Calculated properties

Lu3ScO6 (R-3, no. 148) was studied in r2SCAN, harmonic, where its upper-to-lower edge frequency ratio of the lowest phonon band gap (r2SCAN, 1 if no gap) equals 1.21, its r2SCAN-calculated energy of zero-point motion equals 61.3 meV/atom and its vibrational entropy S_vib at 298 K (r2SCAN) equals 206 J/(mol K). Y2GeTe4 (C2/m, no. 12) was studied in r2SCAN+rVV10, harmonic, where its upper-to-lower edge frequency ratio of the lowest phonon band gap (r2SCAN, 1 if no gap) equals 1, its r2SCAN-calculated energy of zero-point motion equals 19.2 meV/atom and its vibrational entropy S_vib at 298 K (r2SCAN) equals 315.0 J/(mol K). Within r2SCAN, harmonic, zinc thioaluminate (ZnAl2S4) (P21, no. 4) is found to have an upper-to-lower edge frequency ratio of the lowest phonon band gap (r2SCAN, 1 if no gap) of 1.06, a r2SCAN-calculated energy of zero-point motion of 47.9 meV/atom and a vibrational entropy S_vib at 298 K (r2SCAN) of 189.0 J/(mol K). ScZr5CuTe2 (Amm2, no. 38) (element: Te) was studied in r2SCAN+rVV10, harmonic, where its upper-to-lower edge frequency ratio of the lowest phonon band gap (r2SCAN, 1 if no gap) equals 1, its r2SCAN-calculated energy of zero-point motion equals 28.8 meV/atom, its vibrational entropy S_vib at 298 K (r2SCAN) equals 307.8 J/(mol K), its Te phonon band center from r2SCAN equals 136 cm⁻¹, its ⟨F⟩_Te (r²SCAN) equals 154 N/m and its r2SCAN rms vibrational amplitude of Te per Cartesian direction at 0 K equals 0.0332 Å. lanthanum silver oxysulfide (LaAgOS) (P4/nmm, no. 129) (element: Ag) was studied in r2SCAN, harmonic, where its upper-to-lower edge frequency ratio of the lowest phonon band gap (r2SCAN, 1 if no gap) equals 1.05, its r2SCAN-calculated energy of zero-point motion equals 36.0 meV/atom, its vibrational entropy S_vib at 298 K (r2SCAN) equals 136.0 J/(mol K), its Ag phonon band center from r2SCAN equals 76 cm⁻¹, its ⟨F⟩_Ag (r²SCAN) equals 47 N/m and its r2SCAN rms vibrational amplitude of Ag per Cartesian direction at 0 K equals 0.052 Å. Within r2SCAN, harmonic, La3SnN (Pm-3m) is found to have an upper-to-lower edge frequency ratio of the lowest phonon band gap (r2SCAN, 1 if no gap) of 1.44, a r2SCAN-calculated energy of zero-point motion of 24.6 meV/atom and a vibrational entropy S_vib at 298 K (r2SCAN) of 207.5 J/(mol K). Within r2SCAN, harmonic, PdSn2 (F-43m) is found to have an upper-to-lower edge frequency ratio of the lowest phonon band gap (r2SCAN, 1 if no gap) of 1, a r2SCAN-calculated energy of zero-point motion of 18.5 meV/atom and a vibrational entropy S_vib at 298 K (r2SCAN) of 138.0 J/(mol K). YMgCu4 (F-43m, no. 216) was studied in r2SCAN, harmonic, where its upper-to-lower edge frequency ratio of the lowest phonon band gap (r2SCAN, 1 if no gap) equals 1, its r2SCAN-calculated energy of zero-point motion equals 29.7 meV/atom and its vibrational entropy S_vib at 298 K (r2SCAN) equals 201.6 J/(mol K). Within r2SCAN, harmonic, LaCuSi (P63/mmc, no. 194) is found to have an upper-to-lower edge frequency ratio of the lowest phonon band gap (r2SCAN, 1 if no gap) of 1.17, a r2SCAN-calculated energy of zero-point motion of 29.7 meV/atom and a vibrational entropy S_vib at 298 K (r2SCAN) of 105.3 J/(mol K). Within r2SCAN, harmonic, Zr5Pt3 (P63/mcm, no. 193) is found to have an upper-to-lower edge frequency ratio of the lowest phonon band gap (r2SCAN, 1 if no gap) of 1, a r2SCAN-calculated energy of zero-point motion of 22.0 meV/atom and a vibrational entropy S_vib at 298 K (r2SCAN) of 334.4 J/(mol K). thorium dodecaboride (ThB12) (Fm-3m, no. 225) (element: Th) was studied in r2SCAN, harmonic, where its upper-to-lower edge frequency ratio of the lowest phonon band gap (r2SCAN, 1 if no gap) equals 1.73, its r2SCAN-calculated energy of zero-point motion equals 112.2 meV/atom, its vibrational entropy S_vib at 298 K (r2SCAN) equals 112 J/(mol K), its Th phonon band center from r2SCAN equals 143 cm⁻¹, its ⟨F⟩_Th (r²SCAN) equals 306 N/m and its r2SCAN rms vibrational amplitude of Th per Cartesian direction at 0 K equals 0.0232 Å. CaIrO3-type sodium nickel fluoride (NaNiF3) was studied in harmonic phonons (r2SCAN, with PBEsol+U's Born charges), where its upper-to-lower edge frequency ratio of the lowest phonon band gap (r2SCAN, 1 if no gap) equals 1, its r2SCAN-calculated energy of zero-point motion equals 49.0 meV/atom, its vibrational entropy S_vib at 298 K (r2SCAN) equals 116.5 J/(mol K), its C_V(298 K) from r2SCAN harmonic phonons equals 107.5 J/(mol K) and its volumetric heat capacity at 298 K in the harmonic approximation (r2SCAN) equals 3.26 MJ/(m³·K). KAlTe2 (I4/mcm) was studied in r2SCAN, harmonic, where its upper-to-lower edge frequency ratio of the lowest phonon band gap (r2SCAN, 1 if no gap) equals 1.73, its r2SCAN-calculated energy of zero-point motion equals 25.8 meV/atom and its vibrational entropy S_vib at 298 K (r2SCAN) equals 164.8 J/(mol K). Within r2SCAN, harmonic, YHf2N3 (P-3m1, no. 164) is found to have an upper-to-lower edge frequency ratio of the lowest phonon band gap (r2SCAN, 1 if no gap) of 1.76, a r2SCAN-calculated energy of zero-point motion of 59.8 meV/atom and a vibrational entropy S_vib at 298 K (r2SCAN) of 126.6 J/(mol K). BaLaPd4GeSi3 (P4/mmm) was studied in r2SCAN, harmonic, where its upper-to-lower edge frequency ratio of the lowest phonon band gap (r2SCAN, 1 if no gap) equals 1.08, its r2SCAN-calculated energy of zero-point motion equals 28.5 meV/atom and its vibrational entropy S_vib at 298 K (r2SCAN) equals 376 J/(mol K). PdPtBe4 (Pmn21) (element: Be) was studied in r2SCAN, harmonic, where its upper-to-lower edge frequency ratio of the lowest phonon band gap (r2SCAN, 1 if no gap) equals 1.05, its r2SCAN-calculated energy of zero-point motion equals 61.9 meV/atom, its vibrational entropy S_vib at 298 K (r2SCAN) equals 122.4 J/(mol K), its Be phonon band center from r2SCAN equals 433 cm⁻¹, its ⟨F⟩_Be (r²SCAN) equals 104 N/m and its r2SCAN rms vibrational amplitude of Be per Cartesian direction at 0 K equals 0.0683 Å. Within r2SCAN+rVV10, harmonic, Ag2CdGeTe3Se (Cm) is found to have an upper-to-lower edge frequency ratio of the lowest phonon band gap (r2SCAN, 1 if no gap) of 1.04, a r2SCAN-calculated energy of zero-point motion of 20.8 meV/atom and a vibrational entropy S_vib at 298 K (r2SCAN) of 371.2 J/(mol K). Within r2SCAN, harmonic, CaRu2Ge2 (I4/mmm, no. 139) is found to have an upper-to-lower edge frequency ratio of the lowest phonon band gap (r2SCAN, 1 if no gap) of 1, a r2SCAN-calculated energy of zero-point motion of 34.2 meV/atom and a vibrational entropy S_vib at 298 K (r2SCAN) of 154.0 J/(mol K). Within r2SCAN, harmonic, LiSi3N4 (Cmc21, no. 36) is found to have an upper-to-lower edge frequency ratio of the lowest phonon band gap (r2SCAN, 1 if no gap) of 1.01, a r2SCAN-calculated energy of zero-point motion of 105.4 meV/atom and a vibrational entropy S_vib at 298 K (r2SCAN) of 81.6 J/(mol K). Within r2SCAN, harmonic, LuAP (LuAlO3) (Pnma, no. 62) is found to have an upper-to-lower edge frequency ratio of the lowest phonon band gap (r2SCAN, 1 if no gap) of 1.2, a r2SCAN-calculated energy of zero-point motion of 74.8 meV/atom and a vibrational entropy S_vib at 298 K (r2SCAN) of 82.0 J/(mol K). Within r2SCAN, harmonic, MnCo4Al5 (R-3m, no. 166) is found to have an upper-to-lower edge frequency ratio of the lowest phonon band gap (r2SCAN, 1 if no gap) of 1.08, a r2SCAN-calculated energy of zero-point motion of 49.1 meV/atom and a vibrational entropy S_vib at 298 K (r2SCAN) of 223 J/(mol K). Ti3W2Re3 (Immm, no. 71) was studied in r2SCAN, harmonic, where its upper-to-lower edge frequency ratio of the lowest phonon band gap (r2SCAN, 1 if no gap) equals 1, its r2SCAN-calculated energy of zero-point motion equals 37.2 meV/atom and its vibrational entropy S_vib at 298 K (r2SCAN) equals 229.6 J/(mol K). Within harmonic phonons (r2SCAN, with PBEsol+U's Born charges), Cu2InO4 (I41/a, no. 88) is found to have an upper-to-lower edge frequency ratio of the lowest phonon band gap (r2SCAN, 1 if no gap) of 1, a r2SCAN-calculated energy of zero-point motion of 65.4 meV/atom, a vibrational entropy S_vib at 298 K (r2SCAN) of 133.7 J/(mol K) and a C_V(298 K) from r2SCAN harmonic phonons of 134.4 J/(mol K). Within r2SCAN, harmonic, V2SiC (P63/mmc, no. 194) is found to have an upper-to-lower edge frequency ratio of the lowest phonon band gap (r2SCAN, 1 if no gap) of 1.02, a r2SCAN-calculated energy of zero-point motion of 69.8 meV/atom and a vibrational entropy S_vib at 298 K (r2SCAN) of 66.0 J/(mol K).